Computed values

Compound & Space group & System & Functional & AMSET input static dielectric constant ε$_0$ & Effective polar phonon energy [meV] \\
\hline
Cd1 Hg2 S4 Zn1 & #121 & temperature: 600, bands: hse06, carriers: holes, doping: 19 & phonons at Γ and the response to a field (r2SCAN+rVV10) & 14.9 & 21 \\
Co1 S1 Sb1 & #198 & - & phonons at Γ and the response to a field (r2SCAN+rVV10) & 26.7 & 32 \\
B1 Cu2 In1 Se4 & #82 & - & phonons at Γ and the response to a field (r2SCAN) & 11.8 & 25 \\
Cu1 Ga1 Hg1 Te4 Zn1 & #82 & temperature: 600, bands: hse06, carriers: holes, doping: 19 & phonons at Γ and the response to a field (r2SCAN) & 15.0 & 14 \\